Calculated properties

compound & symmetry & case & method & remark & calculated electronic band gap [eV] & experiment \\
\hline
Fr$_{2}$NaYbCl$_{6}$ & Fm-3m, no. 225 & - & hybrid DFT (HSE06) & - & 3.67 & - \\
TiMnTe$_{4}$ & P-3m1, no. 164 & biaxially strained by +3% in the (0001) plane & HSE12s & - & 0.00 & - \\
Rb$_{2}$ZrAs$_{2}$ & Ibam, no. 72 & - & hybrid DFT (HSE06) & - & 1.20 & - \\
NbAlCo4 & Pmma & 2 + 2 superlattice & PBEsol+DMFT & - & 0.00 & - \\
ordered Al$_{0.8}$In$_{0.2}$P$_{0.8}$Sb$_{0.2}$ & I-4, no. 82 & - & hybrid DFT (HSE06) & - & 2.17 & - \\
Ti$_{4}$ZnSbN$_{2}$ & P-6m2, no. 187 & - & DFT (r2SCAN) & - & 0.00 & - \\
CrO(AsO$_{4}$) & P2$_{1}$/c, no. 14 & - & hybrid DFT (HSE06) & - & 3.06 & - \\
SbSe$_{2}$ & C2/m, no. 12 & 2D form, 1-layer slab & r2SCAN+D3(BJ) & - & 1.34 & - \\
SrIn(PO$_{4}$)$_{2}$ & C2/m, no. 12 & - & hybrid DFT (HSE06) & - & 0.00 & - \\
Rb2LiAlF6 & Fm-3m & - & evGW0@PBEsol & - & 11.97 & - \\
TaFe4Zn & F-43m & - & DFT (r2SCAN) & - & 0.00 & - \\
PdSe$_{2}$O$_{5}$ & C2/c, no. 15 & - & hybrid DFT (HSE06) & - & 2.86 & - \\
Rb$_{6}$H$_{4}$Se & Cmcm, no. 63 & - & hybrid DFT (HSE06) & - & 3.09 & - \\
Fe$_{3}$Sn$_{6}$Ge & C2/m, no. 12 & - & DFT (r2SCAN) & - & 0.00 & - \\
Na$_{19}$Sm$_{13}$Bi$_{8}$O$_{40}$ & P1, no. 1 & - & r2SCAN+rVV10 & 4f levels left out & 1.10 & - \\
Al$_{4}$As$_{3}$Bi & P-43m, no. 215 & - & hybrid DFT (HSE06) & - & 0.99 & - \\
Sc$_{2}$ZrNiAu$_{2}$Al$_{3}$(010) surface & Amm2, no. 38 & 18.7 Å thick film & hybrid DFT (HSE06) & - & 0.00 & - \\
zircon (ZrSiO$_{4}$) & - & biaxially strained by +4.5% in the (110) plane & hybrid DFT (HSE06) & - & 6.03 & unstrained ZrSiO4 (body-centred tetragonal, I41/amd): band gap = 6.5 eV (approximate experimental value) \\
AgCuSb & P4/nmm, no. 129 & - & vdW-DF3-opt2 & - & 0.00 & - \\
Ti$_{2.5}$V$_{1.5}$O$_{7}$ & P1, no. 1 & statistically disordered mixed crystal & hybrid DFT (HSE06) & - & 0.79 & - \\
CdSb$_{2}$ & P4$_{3}$2$_{1}$2, no. 96 & - & HSE12+SOC & - & 1.32 & - \\
CsHoZnTe$_{3}$ & Cmcm, no. 63 & using the r2SCAN-rVV10 relaxed structure & DD-RSH-CAM & 4f levels left out & 2.43 & band gap = 2.12 eV (approximate value) \\
C$_{2}$H$_{7}$N$_{3}$O$_{2}$ & P-1, no. 2 & at 4 GPa & r2SCAN+rVV10 & - & 3.77 & - \\
Cs$_{2}$HgSnS$_{4}$ & C2, no. 5 & - & TPSSh & - & 2.73 & - \\
SrCa$_{2}$Sc$_{4}$O$_{9}$ & R32, no. 155 & - & hybrid DFT (HSE06) & - & 5.59 & - \\
Ag3BO3 & R-3c & - & DD-RSH-CAM with spin-orbit coupling & - & 2.77 & - \\
spinel ZnSc$_{2}$O$_{4}$ & - & - & evGW0 & - & 5.98 & - \\
KBaMo$_{6}$Se$_{6}$ & P-6, no. 174 & - & DFT (r2SCAN) & - & 0.00 & - \\
C$_{15}$H$_{9}$F$_{9}$Sn & P-1, no. 2 & - & r2SCAN+rVV10 & - & 3.92 & - \\
Nb$_{2}$CoPt & P4/mmm, no. 123 & - & DFT (r2SCAN) & - & 0.00 & - \\
MnPaP$_{2}$N$_{6}$ & C2/c, no. 15 & - & hybrid DFT (HSE06) & - & 2.21 & - \\
Rb3BiNp2O9 & P-3m1 & - & DFT (r2SCAN) & - & 1.81 & - \\